1. hexagonal KNbS2 [P6_3/mmc]: r²SCAN reaction energy for loss of sulfur as a solid 2.46 eV per atom, first-step mass loss due to S release 24.5 %